First-principles data

## Cu2IrO5 (P21/c)
DFT (r2SCAN) results
remark: the magnetic order is undecided
magnetic moment: 0.00 μB/formula unit

## Sr22Nb10O47 (P1)
r2SCANh results
net moment per formula unit: 0.00 μB

## MnIr2Ni6 (P-1)
DFT (PBEsol) results
remark: not the ground state
net magnetic moment: 3.12 μB per formula unit

## Sr2HfRuO6 (I4/m)
DFT (PBE) results
magnetic moment: 2.0 μB per formula unit

## La5Ir19P12 (P-62m)
DFT (r2SCAN) results
magnetic moment per formula unit: 0.00 μB

## SC16 gallium arsenide (Pa-3)
r2SCAN+rVV10 results
magnetic moment: 0.00 μB per formula unit

## VFeP2 (P63/mmc)
DFT (r2SCAN) results
remark: the magnetic order is undecided
total spin moment: 0.00 μB per formula unit

## Sc7In3N2 (I4/mmm)
DFT (r2SCAN) results
total magnetic moment per formula unit: 0.00 μB